DFT results

orthorhombic BaCa2PdO5 (Immm), electrons in the conduction band | HSE06 with spin–orbit coupling | highest power factor over relaxation time (with a coefficient of at least 100 microvolt per K, 300 K): 23 ×10¹⁰ W/(m K² s)
monoclinic trisodium antimonate (P2/c), electrons in the conduction band | HSE06 with spin–orbit coupling | highest power factor over relaxation time (300 K): 2.6 ×10¹⁰ W/(m K² s) | highest power factor over relaxation time (600 K): 7.2 ×10¹⁰ W/(m K² s) | highest power factor over relaxation time (900 K): 13 ×10¹⁰ W/(m K² s)
B-V2O5 (C2/c), electrons | r2SCAN with spin–orbit coupling | highest power factor over relaxation time (300 K): 15 ×10¹⁰ W/(m K² s) | highest power factor over relaxation time (600 K): 32 ×10¹⁰ W/(m K² s) | highest power factor over relaxation time (900 K): 49 ×10¹⁰ W/(m K² s)
monoclinic lithium monoarsenide (P21/c), electrons in the conduction band | r2SCAN with spin–orbit coupling (remark: The undoped crystal's own electrons and holes change the coefficient by 10 μV/K or more up to 10¹⁸ per cm³ at 600 K and up to 10¹⁹ at 900 K, and the second set's often at heavier doping and lower temperature too. Those values hang on the gap, and on giving electrons and holes the same relaxation time. r2SCAN usually makes a gap too narrow. HSE06 gives these bands a gap of 0.98 eV) | highest power factor over relaxation time (300 K): 7.7 ×10¹⁰ W/(m K² s) | highest power factor over relaxation time (600 K): 20 ×10¹⁰ W/(m K² s)
Ag2Te4O11 (P-1), electrons | r2SCAN with spin–orbit coupling | highest power factor over relaxation time (300 K): 7.8 ×10¹⁰ W/(m K² s) | highest power factor over relaxation time (600 K): 13 ×10¹⁰ W/(m K² s) | highest power factor over relaxation time (900 K): 14 ×10¹⁰ W/(m K² s)
Sr2(O2)F2 (C2/m), holes | r2SCAN with spin–orbit coupling | highest power factor over relaxation time (300 K): 7.9 ×10¹⁰ W/(m K² s) | highest power factor over relaxation time (600 K): 14 ×10¹⁰ W/(m K² s) | highest power factor over relaxation time (900 K): 19 ×10¹⁰ W/(m K² s)
monoclinic calcium dioxide (C2/c), p-type transport | r2SCAN with spin–orbit coupling | highest power factor over relaxation time (300 K): 6.0 ×10¹⁰ W/(m K² s) | highest power factor over relaxation time (600 K): 18 ×10¹⁰ W/(m K² s) | highest power factor over relaxation time (900 K): 32 ×10¹⁰ W/(m K² s)
YAgZnF6 (P-31c), electrons | HSE06 with spin–orbit coupling | highest power factor over relaxation time (300 K): 3.0 ×10¹⁰ W/(m K² s) | highest power factor over relaxation time (600 K): 9.0 ×10¹⁰ W/(m K² s)